1. Zr2Cr4Ga3N3 [C2/c, no. 15]: r2SCAN Zr 4d projected DOS at the Fermi level (states/eV per Zr atom) 0.59, Cr 3d projected DOS at the Fermi level (states/eV per Cr atom) 1.24, Ga 4s projected DOS at the Fermi level (states/eV per Ga atom) 0.010, Ga 4p projected DOS at the Fermi level (states/eV per Ga atom) 0.11, N 2p projected DOS at the Fermi level (states/eV per N atom) 0.093
2. Li2CeThTe4 [P2/m, no. 10]: r²SCAN+rVV10 Ce 5d projected DOS at the Fermi level (states/eV per Ce atom) 0.71, Ce 4f projected DOS at the Fermi level (states/eV per Ce atom) 1.49, Th 6d projected DOS at the Fermi level (states/eV per Th atom) 1.41, Th 5f projected DOS at the Fermi level (states/eV per Th atom) 0.27, Te 5s projected DOS at the Fermi level (states/eV per Te atom) 0.003, Te 5p projected DOS at the Fermi level (states/eV per Te atom) 0.077
3. BaCaMg6 [Amm2, no. 38]: r2SCAN Ba 5d projected DOS at the Fermi level (states/eV per Ba atom) 1.41, Ca 3d projected DOS at the Fermi level (states/eV per Ca atom) 0.72
4. Zr2FeIr [P4/mmm, no. 123]: r2SCAN Zr 4d projected DOS at the Fermi level (states/eV per Zr atom) 0.44, Fe 3d projected DOS at the Fermi level (states/eV per Fe atom) 0.39, Ir 5d projected DOS at the Fermi level (states/eV per Ir atom) 0.50
5. PtAg2Ga8 [C2/m, no. 12]: r2SCAN Pt 5d projected DOS at the Fermi level (states/eV per Pt atom) 0.17, Ag 4d projected DOS at the Fermi level (states/eV per Ag atom) 0.068, Ga 4s projected DOS at the Fermi level (states/eV per Ga atom) 0.086, Ga 4p projected DOS at the Fermi level (states/eV per Ga atom) 0.23
6. Pt15Zn4Sb [P4/mmm]: r2SCAN Pt 5d projected DOS at the Fermi level (states/eV per Pt atom) 0.83, Zn 3d projected DOS at the Fermi level (states/eV per Zn atom) 0.017, Sb 5s projected DOS at the Fermi level (states/eV per Sb atom) 0.027, Sb 5p projected DOS at the Fermi level (states/eV per Sb atom) 0.14
7. Sc5MgIn4 [Pmmm, no. 47]: r2SCAN Sc 3d projected DOS at the Fermi level (states/eV per Sc atom) 0.82, In 5s projected DOS at the Fermi level (states/eV per In atom) 0.011, In 5p projected DOS at the Fermi level (states/eV per In atom) 0.22
8. La12Ni6Zn [Im-3, no. 204]: r2SCAN La 5d projected DOS at the Fermi level (states/eV per La atom) 0.96, La 4f projected DOS at the Fermi level (states/eV per La atom) 0.096, Ni 3d projected DOS at the Fermi level (states/eV per Ni atom) 0.24, Zn 3d projected DOS at the Fermi level (states/eV per Zn atom) 0.010
9. Mg2Pd3Al [P-3m1, no. 164]: r2SCAN Pd 4d projected DOS at the Fermi level (states/eV per Pd atom) 0.23, Al 3p projected DOS at the Fermi level (states/eV per Al atom) 0.60
10. Ag2S [P212121, no. 19]: r2SCAN Ag 4d projected DOS at the Fermi level (states/eV per Ag atom) 0.007, S 3p projected DOS at the Fermi level (states/eV per S atom) 0.032
11. ZnGa7Al4 [P-1, no. 2]: r2SCAN Zn 3d projected DOS at the Fermi level (states/eV per Zn atom) 0.013, Ga 4s projected DOS at the Fermi level (states/eV per Ga atom) 0.12, Ga 4p projected DOS at the Fermi level (states/eV per Ga atom) 0.25, Al 3p projected DOS at the Fermi level (states/eV per Al atom) 0.23
12. Pd2PtAl3 [P4/mmm, no. 123]: r2SCAN Pd 4d projected DOS at the Fermi level (states/eV per Pd atom) 0.19, Pt 5d projected DOS at the Fermi level (states/eV per Pt atom) 0.27, Al 3p projected DOS at the Fermi level (states/eV per Al atom) 0.27
13. Ca2YPt [Amm2, no. 38]: r2SCAN Ca 3d projected DOS at the Fermi level (states/eV per Ca atom) 0.47, Y 4d projected DOS at the Fermi level (states/eV per Y atom) 0.68, Pt 5d projected DOS at the Fermi level (states/eV per Pt atom) 0.096
14. NbPtTe5 [Cmcm]: r²SCAN+rVV10 Pt 5d projected DOS at the Fermi level (states/eV per Pt atom) 0.10, Nb 4d projected DOS at the Fermi level (states/eV per Nb atom) 0.19, Te 5s projected DOS at the Fermi level (states/eV per Te atom) 0.008, Te 5p projected DOS at the Fermi level (states/eV per Te atom) 0.22
15. Ba8Mg2In [C2/m, no. 12]: r2SCAN Ba 5d projected DOS at the Fermi level (states/eV per Ba atom) 0.68, In 5s projected DOS at the Fermi level (states/eV per In atom) 0.020, In 5p projected DOS at the Fermi level (states/eV per In atom) 0.47
16. Ag6Se2F [C2/m, no. 12]: r2SCAN Ag 4d projected DOS at the Fermi level (states/eV per Ag atom) 0.034, Se 4p projected DOS at the Fermi level (states/eV per Se atom) 0.31, F 2p projected DOS at the Fermi level (states/eV per F atom) 0.024